crystal  space group  method  remark  result
Sc₆TeO₁₂  R-3  r2SCAN+D3(BJ)-ATM  -  cell volume (hexagonal axes) 643.2 Å³; number of atoms in the cell 57
HgZnS2  R3m  r²SCAN  -  cell volume (hexagonal axes) 271.2 Å³; number of formula units Z 3
wurtzite zinc sulfide  P6₃mc  PET-OMat-S (machine-learned potential)  -  cell volume 80.90 Å³; number of atoms in the cell 4
Pb2PtPuO6  C2/m  r2SCAN+U  -  cell volume (20 atoms) 310.2 Å³
BaTeSeS  Pmm2  r²SCAN  -  cell volume (Z = 1) 121.0 Å³
BaZnGa2Al  I-4m2  LDA  -  cell volume 209.0 Å³; number of formula units Z 2
NiTi  R-3m  LDA  -  cell volume (hexagonal axes, 6 atoms) 76.60 Å³
Li₉Mg₂CdO₃  P-3m1  r²SCAN  -  cell volume 203.5 Å³; number of formula units Z 1; volume per atom 13.57 Å³
HfTi₄N₅  I4/m  r²SCAN  -  cell volume 199.9 Å³; number of formula units Z 2
GeFBr  C2/m  r2SCAN+rVV10  -  cell volume (12 atoms) 284.8 Å³
rucklidgeite (PbBi₂Te₄)  R-3m  rev-vdW-DF2  -  cell volume (hexagonal axes) 728.6 Å³; number of formula units Z 3
SnGe  Pmna  r²SCAN  -  cell volume 229.5 Å³; number of formula units Z 4
NaVO3  R3c  r²SCAN  -  cell volume (hexagonal axes, 30 atoms) 320.4 Å³; volume per atom 10.68 Å³
Co2NiSi3P6  C2  HISS  -  cell volume (Z = 2) 387.3 Å³; volume per atom 16.14 Å³
MgSc2TaS6  F222  r2SCAN+rVV10  -  cell volume 1622 Å³; number of formula units Z 8
YMg₄Ga₂  P4₂/mnm  r²SCAN  -  cell volume 301.0 Å³; number of formula units Z 2
BaPdZn2Ga  Imm2  r²SCAN  -  cell volume 217.1 Å³; number of atoms in the cell 10
RbSbO₃  Pm-3m  HSE06  -  cell volume (5 atoms) 64.45 Å³
Ba₂SrTi₃O₉  Pmm2  rigid-ion Morse (force field)  doubtful  cell volume 188.6 Å³; number of formula units Z 1; volume per atom 12.58 Å³
In₂PSb  R-3m  PET-OMat-S (machine-learned potential)  -  cell volume (hexagonal axes) 301.6 Å³; number of formula units Z 3
monoclinic boron sulfide  P2₁/c  B3LYP  it relaxed far from the starting structure  cell volume 1939 Å³; number of formula units Z 8; volume per atom 48.47 Å³
ZrTa₂B₆  P6₃/mmc  r²SCAN  -  cell volume (Z = 2) 170.1 Å³
CaCu  R-3m  r2SCAN+rVV10  -  cell volume (hexagonal axes) 313.9 Å³; number of formula units Z 6
monoclinic germanium phosphide  C2/m  revTPSS  -  cell volume (24 atoms) 527.0 Å³
2H-niobium diselenide  -  rev-vdW-DF2  doubtful: a label or description may not fit the structure that was computed  cell volume (Z = 2) 132.5 Å³
NiC₂N₂S₂  C2/m  r2SCAN+rVV10  -  cell volume (Z = 2) 219.0 Å³
MgZn₃S₂Se₂  Pm  PET-MAD-S 1.6 (machine-learned potential)  -  cell volume (8 atoms) 175.7 Å³
RbHoCdSe3  Cmcm  r2SCAN+rVV10  -  cell volume (Z = 4) 698.9 Å³
Ni₂GaSnAl  Cm  r²SCAN  -  cell volume (10 atoms) 148.6 Å³; volume per atom 14.86 Å³
K₂SnTe₃  P-1  r2SCAN+rVV10  -  cell volume 452.0 Å³; number of atoms in the cell 12
NiIn₃O₆  R-3  r2SCAN+U  -  cell volume (hexagonal axes, Z = 6) 726.0 Å³
CoGa₃  P4/mmm  PET-OMat-S (machine-learned potential)  -  cell volume (Z = 1) 61.68 Å³